First-principles data

Compound & Space group & Functional & Smallest principal value of the conduction-band effective mass tensor [m_e] & Maximum directional electron effective mass [m_e] & CB to CB+1 separation ΔE at the CBM k-point [eV] & Minimum interband spacing to the next-higher band over near-edge electron states [eV] & Magnitude of the exchange splitting of the conduction band edge [eV] & Lowest hole effective mass in any crystal direction [m_e] \\
\hline
zinc blende MgSe & F$\bar{4}$3m, cubic & r2SCAN & 0.22 & 0.22 & 4.46 & 4.29 & 0.00 & 1.31 \\
monoclinic BaPbS$_2$ & P2$_1$/c, monoclinic & r²SCAN+rVV10 & 0.16 & 0.83 & 0.26 & 0.00 & 0.00 & 0.39 \\